Simulation summary

Q: What does r2SCAN give for Ba3CaTi4O12 (P4mm)?
A: The magnetic moment per formula unit is 0.00 μB.

Task: estimate the r2SCAN+rVV10 result for orthorhombic K2NiS2 (Immm).
Answer: magnetic moment per formula unit 0.00 μB

Task: estimate the PBE+U result for tetragonal La2V2O7 (I41/a) (remark: another spin order may be lower).
Answer: magnetic moment per formula unit 2.00 μB

Task: estimate the r2SCAN result for hexagonal K2GeF6 (P63mc).
Answer: magnetic moment per formula unit 0.00 μB

Q: What does r2SCAN give for rhombohedral Mg2Nb3W5 (R-3m)?
A: The magnetic moment per formula unit is 0.00 μB.

Q: What does r2SCAN+SOC give for monoclinic EuS2 (P21/c)?
A: The magnetic moment per formula unit is 6.15 μB.

Task: estimate the r2SCAN0 result for cubic Ba8LaZr6TaO24 (Pm-3m).
Answer: magnetic moment per formula unit 0.00 μB

Task: estimate the r2SCAN+rVV10 result for Li5Hg2Sn (I4/mmm).
Answer: magnetic moment per formula unit 0.00 μB

Q: What does r2SCAN+rVV10 give for lorandite (TlAsS2)?
A: The magnetic moment per formula unit is 0.00 μB.

Task: estimate the r2SCAN+rVV10 result for orthorhombic LaGaSb2 (Cmcm).
Answer: magnetic moment per formula unit 0.00 μB

Q: What does r2SCAN give for rhombohedral Cs4BaCl6 (R-3c)?
A: The magnetic moment per formula unit is 0.00 μB.

Q: What does PBEsol give for cubic Be3Mn4Si3O12S (P-43n) (remark: not the ground state)?
A: The magnetic moment per formula unit is 20.00 μB.

Task: estimate the r2SCAN+rVV10 result for orthorhombic Co2P.
Answer: magnetic moment per formula unit 0.00 μB

Task: estimate the HSE06 result for Te2O5 (P21).
Answer: magnetic moment per formula unit 0.00 μB

Task: estimate the PBE result for monoclinic NaLiMn2O4 (P2/m) (remark: another spin order may be lower).
Answer: magnetic moment per formula unit 8.0 μB

Task: estimate the RPBE result for Cu3Au-type MnNi3.
Answer: magnetic moment per formula unit 4.78 μB

Q: What does HSEsol give for SrMnOTe (Cmcm) (remark: another spin order may be lower)?
A: The magnetic moment per formula unit is 4.25 μB.

Q: What does r2SCAN give for Ca2Ni4Ge3P (P4mm)?
A: The magnetic moment per formula unit is 0.00 μB.

Q: What does r2SCAN give for trigonal Hf6C2N5 (P-3m1)?
A: The magnetic moment per formula unit is 0.00 μB.

Q: What does r2SCAN+U+rVV10 give for tetragonal Rb2Mn2HCl5 (P4/mmm)?
A: The magnetic moment per formula unit is 0.00 μB.

Q: What does r2SCAN+rVV10 give for monoclinic K2Cu2ThS4 (C2/m)?
A: The magnetic moment per formula unit is 0.00 μB.

Q: What does optPBE-vdW give for cubic CoZn (Pm-3m) (remark: doubtful)?
A: The magnetic moment per formula unit is 0.61 μB.

Q: What does PBEsol give for hexagonal CoCuAl2 (P-6m2) (remark: another spin order may be lower)?
A: The magnetic moment per formula unit is 0.77 μB.

Q: What does r2SCAN give for monoclinic Rb3GdF6 (P21/c) (remark: the magnetic order is undecided)?
A: The magnetic moment per formula unit is 7.0 μB.